With r²SCAN+rVV10, we obtain for Al2 Ge2 Sr1 Te3 Y2 [Cm] an E_form of -1.07 eV atom⁻¹.
With DFT-r2SCAN, we obtain for Fe1 Ir2 Mn1 [P4/mmm] a Mn-site V_zz of -1.29 ×10²¹ V/m², a manganese electric field gradient (EFG) asymmetry parameter of 0.00, an absolute value of eQV_zz/h at the manganese nucleus of 10.3 MHz, a highest ν_NQR(Mn) of 3.10 MHz, a Fe-site V_zz of -3.20 ×10²¹ V/m² and an iron electric field gradient (EFG) asymmetry parameter of 0.00.